With PET-OMAD-S (machine-learned potential), we obtain for Ca5Au4Ge (P4/mmm, No. 123) a volume of the conventional unit cell of 228.1 Å³ and a number of formula units Z of 1.
With r2SCAN+rVV10, we obtain for Mg6Sb2Te3 (Imm2, No. 44) a unit cell volume of 700.9 Å³ and a number of formula units Z of 2.
With r2SCAN, we obtain for Cr4Ti4N7 (P4/mmm, No. 123) a conventional cell volume of 146.1 Å³ and a number of atoms in the cell of 15.
Calculations on Y6CdSi2S14 (P3, No. 143) with r2SCAN yield a unit cell volume of 483.7 Å³ and a number of atoms in the cell of 23.
Calculations on MnFeO3 (P1) with r2SCAN yield a cell volume V of 199.2 Å³, a number of atoms in the cell of 20 and a volume per atom of 9.960 Å³.
With r2SCAN, we obtain for Ni2AlSi2 (P-3m1) a unit cell volume of 62.55 Å³, a number of formula units Z of 1 and a volume per atom of 12.51 Å³.
Calculations on Al6NP4As (P3m1, No. 156) with BEEF-vdW yield a unit cell volume of 234.3 Å³ and a number of atoms in the cell of 12.
Calculations on cotunnite-type MgH2 with PET-OMat-S (machine-learned potential) yield a cell volume V of 99.57 Å³ and a number of formula units Z of 4.
With r2SCAN, we obtain for rutile-type CaBr2 (P42/mnm) a unit-cell volume (Z = 2) of 202.7 Å³.
Calculations on RbCl3 (R-3m) with PBEsol yield a volume of the unit cell (hexagonal axes, 12 atoms) of 509.9 Å³.
With PET-OMat-S (machine-learned potential), we obtain for Nb2CrSi6 (C222, No. 21) a volume of the unit cell (18 atoms) of 250.1 Å³.
Calculations on Cu4P6N12O (I-43m, No. 217) with PBEsol yield a cell volume V (46 atoms) of 507.2 Å³ and a volume per atom of 11.03 Å³.